Formula, Space group, Functional, Result
orthorhombic La2Ni intermetallic, Pnma, PBEsol, density 7.37 g/cm³; energy above competing phases 21 meV/atom; states at Fermi level 0.99 per eV per atom
orthorhombic ScMg2Ag2 intermetallic, Cmmm, r2SCAN, states at the Fermi level 0.47 per eV per atom